SOGGA run on Ir2Rh2Cu in Cm finished: cell volume V (10 atoms) = 132.4 Å³
r2SCAN run on SrLa2Rh4Ge3 in P-4m2 finished: cell volume V (Z = 1) = 203.2 Å³
r2SCAN+rVV10 run on BaSr4Te5 in I4/mmm finished: unit-cell volume (20 atoms) = 767.2 Å³
r2SCAN+D3(BJ)-ATM run on Sc5Y3N8 in P4mm finished: unit cell volume = 201.8 Å³, number of formula units Z = 1
r2SCAN+D3(BJ) run on TiP2O6F2 in P-3 finished: conventional cell volume (Z = 1) = 141.2 Å³
PBEsol run on zincblende SnGe finished: volume of the unit cell (8 atoms) = 228.5 Å³
HISS run on Hf2ZrRu3Co3Al3 in Imm2 finished: unit-cell volume (Z = 2) = 339.3 Å³
r2SCAN+rVV10 run on B2H2F8 in C2/m finished: unit cell volume (Z = 2) = 277.9 Å³, volume per atom = 11.58 Å³
r2SCAN run on Rb5NaO2Te in P4/mmm finished: volume of the unit cell = 321.1 Å³, number of formula units Z = 1
r2SCAN run on Cs-I finished: cell volume = 247.0 Å³, number of atoms in the cell = 2, volume per atom = 123.5 Å³
PBEsol run on Zr5Ge2As2 in Cmce finished: cell volume V (36 atoms) = 682.9 Å³
SevenNet-0 (machine-learned potential) run on B20 PtAl in P2_13 finished: cell volume = 118.9 Å³, number of formula units Z = 4
r2SCAN+D3(BJ) run on AuTe2Br in P1 finished: unit cell volume (Z = 1) = 119.5 Å³, volume per atom = 29.87 Å³
r2SCAN run on Sr5SSe4 in I4/mmm finished: unit-cell volume = 605.5 Å³, number of atoms in the cell = 20
r2SCAN run on IrNi6Ag in Fmmm finished: volume of the unit cell (Z = 4) = 382.2 Å³, volume per atom = 11.94 Å³
SevenNet-l3i5+D3(BJ) (machine-learned potential) run on BaTiAs2O8 in C2/m finished: unit cell volume = 360.0 Å³, number of formula units Z = 2
r2SCAN run on KBeAs in P6_3/mmc finished: unit cell volume (Z = 2) = 135.8 Å³, volume per atom = 22.64 Å³
PET-OMat-S (machine-learned potential) run on HfTiGeSi3 in C2 finished: volume of the conventional unit cell = 188.9 Å³, number of formula units Z = 2
r2SCAN run on Ta6Ru6SiTe23 in Cm finished: unit cell volume = 1996 Å³, number of atoms in the cell = 72, volume per atom = 27.72 Å³
PW91 run on Zn3Sb2 in Pn-3m finished: unit-cell volume (Z = 2) = 260.5 Å³
PBE+D3(BJ) run on TaHfSe4 in P-6m2 finished: cell volume (6 atoms) = 132.9 Å³, volume per atom = 22.15 Å³
mBEEF run on Mg3Y2Sc in P4/mmm finished: unit cell volume = 156.2 Å³, number of formula units Z = 1
r2SCAN run on Mg2FeCo3 in R-3m finished: cell volume (hexagonal axes, 18 atoms) = 244.1 Å³, volume per atom = 13.56 Å³
r2SCAN run on CuBO2 in I-42d finished: unit cell volume = 128.3 Å³, number of formula units Z = 4, volume per atom = 8.018 Å³